Simulation summary

- orthorhombic Rb₂LiPO₄ [Cmc2₁]: r2SCAN meta-GGA total magnetic moment per formula unit 0.00 μB
- orthorhombic Zr₂Cr₃Si₅ [Ibam]: r2SCAN meta-GGA (remark: the magnetic order is undecided) total magnetic moment per formula unit 0.00 μB
- tetragonal Ni₂Pd₃ [P4/nmm]: r2SCAN meta-GGA total magnetic moment per formula unit 2.68 μB
- triclinic Ca₄MnTiO₈ [P-1]: r2SCAN+U total magnetic moment per formula unit 0.00 μB
- Zr2VTa [R-3m]: v2-sregTM (remark: not the ground state) total magnetic moment per formula unit 0.00 μB
- rhombohedral Ba₃SrGa₂Sb₂O₁₂ [R3m]: r2SCAN meta-GGA total magnetic moment per formula unit 0.00 μB
- monoclinic Nd₂MgMo₂O₁₀ [P2₁/c]: r2SCAN+rVV10 (remark: 4f moments left out) total magnetic moment per formula unit 0.00 μB
- hexagonal MgReN₂ [P6₃/mmc]: r2SCAN meta-GGA total magnetic moment per formula unit 0.00 μB
- orthorhombic CuPS [Pnma]: r2SCANh total magnetic moment per formula unit 0.00 μB
- trigonal Fe₃Co₂Ga [P-3m1]: r2SCAN meta-GGA total magnetic moment per formula unit 11.02 μB
- tetragonal SrAu₂O₄ [P4₂/mmc]: r2SCAN+rVV10 total magnetic moment per formula unit 0.00 μB
- orthorhombic V₂WCr [Immm]: GGA-PBEsol total magnetic moment per formula unit 0.00 μB
- tetragonal Sm₂MoMn₂FeGe₄ [P-4m2]: r2SCAN meta-GGA (remark: 4f moments left out) total magnetic moment per formula unit 3.86 μB
- cubic CaMgPd₂ [Fm-3m]: GGA-PBEsol total magnetic moment per formula unit 0.00 μB
- tetragonal Rb₂SeCl₄ [P4/mmm]: r2SCAN meta-GGA total magnetic moment per formula unit 0.00 μB
- alpha-vanadium hemicarbide: r2SCAN meta-GGA total magnetic moment per formula unit 0.00 μB
- LiZr2Ge2PS [P4/nmm]: r2SCAN meta-GGA total magnetic moment per formula unit 0.00 μB
- Mg2CoIn [Cmcm]: r2SCAN meta-GGA total magnetic moment per formula unit 1.41 μB
- tetragonal MgIn₂SiP₄ [I-42m]: r2SCAN meta-GGA total magnetic moment per formula unit 0.00 μB
- triclinic MgNi₈Co₃(PO₄)₈ [P1]: r2SCAN+U (remark: the magnetic order is undecided) total magnetic moment per formula unit 3.00 μB
- tetragonal Fe₄PtPd₂Ni₃ [P4mm]: r2SCAN meta-GGA (remark: another spin order may be lower) total magnetic moment per formula unit 15.3 μB
- tetragonal Rb₃GdSc₂O₆ [I-42d]: r2SCAN meta-GGA (remark: the magnetic order is undecided) total magnetic moment per formula unit 7.00 μB
- rhombohedral Ba₄PbBi₂SnO₁₂ [R3]: r2SCAN meta-GGA total magnetic moment per formula unit 0.00 μB
- orthorhombic Co₄GaAl₂Sn [Pmmm]: HSE06 hybrid DFT (remark: another spin order may be lower) total magnetic moment per formula unit 3.21 μB